Computed values

Au2Nb in #191 / DFT (r2SCAN) (remark: metallic, and in good metals electrons carry most of the heat) / electronic contribution to the thermal conductivity (WF law, PBEsol with SOC, 300 K): 53 W/m-K / B/G: 2.82 / longitudinal acoustic velocity: 4.30 km/s / transverse sound velocity: 2.11 km/s / average acoustic velocity: 2.37 km/s / T_Debye: 273 K / glass limit of κ_lat: 0.71 W/m-K
ZnCsSbBr4Cl2 in #5 / r²SCAN+D3(BJ) / reciprocal of the direction-averaged inverse hole effective mass: 5.176 m₀ / highest Γ-point phonon frequency of the simulation cell: 234.7 cm-1 / CsZnSbCl6–CsZnSbBr6 mixing energy (P312 endmembers as reference): -2.537 meV atom⁻¹
tetragonal YSi2, ε_biax = +0.5% in the (001) plane / DFT (PBEsol) / electronic density of states near the Fermi level (within about 0.2 eV): 0.424 states/eV per atom / strain energy per atom: 0.121 meV atom⁻¹ / avg. in-plane stress (+ = tension): 0.392 GPa
Cu5RhMg6 in #65 / DFT (r2SCAN) / (ρλ)_max (worst transport axis): 10.1 ×10⁻¹⁶ Ω m²
SnBaLi2Se4 in #121 / r²SCAN+rVV10 / volume per atom: 26.8 Å³/atom
FeMn7Ca4Sr4O24 in #8 / r²SCAN+U / Fermi-level density of states: 0.046 per eV per atom
L21 AlFeCo2, scandium dissolved at low concentration / DFT (r2SCAN) (remark: it replaces Fe; with a chemical potential of -0.5 eV for the replaced atom) / dissolution energy from the elemental solute: -0.18 eV
MoBi3O6Cl3 in #11 / r²SCAN+D4 / D_calc: 6.84 g/cm^3 / signed distance to the hull of all other phases (positive above): 43 meV atom⁻¹